Simulation summary

Task: estimate the r²SCAN+rVV10 result for CrH16C8O2Br2 in No. 2.
Answer: elastic constant (C11) 25.9 GPa, elastic constant (C12) 9.2 GPa, elastic constant (C13) 5.7 GPa, elastic constant (C22) 28.5 GPa, elastic constant (C23) 17.8 GPa and elastic constant (C33) 36.3 GPa

Task: estimate the r²SCAN+U result for WAmBa2O6 in No. 12.
Answer: energy above hull 20 meV/atom and density 8.52 g/cm³

Q: What does r²SCAN with spin–orbit coupling give for CoNiZn2 in P4/mmm?
A: The orbital moments (spins along a, Co) is 0.070 μB and the orbital moments (spins along b, Co) is 0.067 μB.

Task: estimate the r²SCAN with HSE06 band edges result for the point defect O_{P} in BaP10 in No. 36 (site 4a at 0 0.19 0.58).
Answer: emission width at 300 K (electron capture at charge 0) 0.27 eV

Q: What does r²SCAN+rVV10 give for VLi2KS4 in No. 40?
A: The energy above hull is 19 meV/atom, the cohesive energy is 3.97 eV/atom and the density is 2.01 g/cm³.

Task: estimate the r2SCAN result for MgCoZn2 in I4/mmm.
Answer: absorption of a small sphere in water (400 to 700 nm) 10 μm²/μm³ and absorption of a small sphere in water (700 to 1350 nm) 4.3 μm²/μm³

Q: What does r²SCAN+U give for MgMnO4 in C2221?
A: The log moment slope with log volume is -0.05 and the hydrostatic bulk modulus is 63.7 GPa.

Q: What does HSE06 give for the (001) Sn2CoO5 surface in No. 63 (CoO termination above O, from the bulk band edges)?
A: The surface ionization energy is 5.8 eV.